First-principles data

- hexagonal NbCrBa2O6 (space group P63/mmc): r2SCAN unit cell volume 537.6 Å³, number of atoms in the cell 40, volume per atom 13.44 Å³